First-principles data

We ran hybrid DFT (HSE06) on Sn on Hf's site next to interstitial F in monoclinic HfO2 [P21/c] (remark: Sn_Hf–F_i can rearrange into a lower defect) and found that its acceptor ionization energy (0/-1) is 1.18 eV, its (0/-1) level's depth below the conduction band minimum is 4.51 eV, its (-1/-3) level relative to the valence band maximum is 4.51 eV and its (-1/-3) level's depth below the conduction band minimum is 1.18 eV. We ran DFT (r2SCAN) on orthorhombic Np2PtRbS4 [Cmcm, no. 63] and found that its minimum platinum–sulfur bond distance d_min is 2.37 Å, its minimum neptunium–sulfur bond distance d_min is 2.72 Å and its minimum rubidium–sulfur bond distance d_min is 3.22 Å. We ran DFT-PBEsol on tetragonal Sc2ZnZr3 [P4/mmm, no. 123] (remark: without LO-TO splitting) and found that its highest-frequency Γ mode without LO–TO splitting is 190 cm⁻¹. When CaLa4Cu6S10 [P-1] is calculated with r²SCAN with spin–orbit coupling, the intrinsic Seebeck coefficient at 900 K is 334 uV/K. When the 193Ir Mössbauer spectrum of ZrIr4Zn2Ge [P4/mmm] is calculated with DFT (r2SCAN), the Ir isomer shift relative to Ir metal is -0.51 mm/s. We ran hybrid DFT (HSE06) on the Ti_i defect in cubic cadmium monosulfide [F-43m, no. 216] and found that its emission bandwidth at room temperature for hole capture by a center of charge +2 is 0.47 eV. When orthorhombic La3ScSi2 [Immm, no. 71] is calculated with DFT (r2SCAN), the R at λ = 450 nm is 46 %, the R at λ = 550 nm is 48 %, the R at λ = 633 nm is 52 % and the R at λ = 650 nm is 52 %. When orthorhombic Ge3NaP3 [Pmc21, no. 26] is calculated with DFT (r2SCAN), the average Na vibrational frequency ωav is 133 cm⁻¹, the average Ge vibrational frequency ωav is 179 cm⁻¹ and the average P vibrational frequency ωav is 288 cm⁻¹. We ran r²SCAN+rVV10 on K3Pu3SnS8 [R-3m] and found that its plutonium site moment is 4.64 μB and its tin site moment is 0.03 μB. We ran DFT (LDA) on trigonal As2CuNi [P-3m1, no. 164] and found that its near-Fermi-level density of states (DOS, window half-width ≈ 0.2 eV) is 0.369 states/eV per atom and its Fermi velocity averaged over the Fermi surface is 6.786 10⁵ m/s. We ran r²SCAN+rVV10 on hexagonal AuSn(10-10) on cubic Ba2MgWO6(100) (remark: this method failed a lab check: work of separation) and found that its work of separation (WoS) is 0.80 J m-2. When V7S8 [P-1] (at 600 K) is calculated with DFT (r2SCAN), the κL ∥ a (within one 100 nm grain) is 2.8 W/mK, the lattice contribution to the thermal conductivity along b within one grain of size 100 nm is 2.8 W/mK and the intragranular κ_lat along the c axis (grain size 100 nm) is 3.6 W/mK. When rhombohedral CoF8Rb3Tl3 [R-3m, no. 166] is calculated with r²SCAN+U, the energy above the convex hull is 71 meV atom⁻¹, the density ρ is 5.52 g/cc and the E_form (SOC) is -2.320 eV per atom. We ran DFT (r2SCAN) on monoclinic Mn2Pd8Te [C2/m, no. 12] and found that its DOS at EF with SOC is 0.44 per eV per atom. When monoclinic Br2ClIPt [C2/m, no. 12] is calculated with r²SCAN+D3(BJ) (remark: doubtful), the orientationally averaged electronic relative permittivity εr,∞ is 9.807 and the mean long-wavelength refractive index is 3.132. We ran r²SCAN+rVV10 on SnSe2 on WSeTe (remark: unreliable, as it has next to no gap) and found that its interfacial binding energy (Eb) is 15.6 meV/Å^2, its interlayer separation is 3.68 Å and its interfacial dipole step ΔV is 0.392 eV.